Computed values

* Cs4Mn3InCl12 [Im-3m]: r²SCAN+U+rVV10 unit cell volume 1100 Å³, number of atoms in the cell 40, volume per atom 27.49 Å³